DFT results

With r2SCAN+rVV10, we obtain for anticotunnite Cs2S(100) on TiO2(112) (I4_1/amd) a work of separation of 0.40 J/m², a minimum distance across the interface d_min of 3.09 Å and an interface dipole of -3.21 eV.
Calculations on CaCu5-type YCo5(0001) on face-centered cubic Al(111) with r2SCAN+rVV10 yield a work of separation of 4.77 J/m², a minimum distance across the interface d_min of 2.45 Å and a work function of YCo5 minus that of Al of 0.448 eV.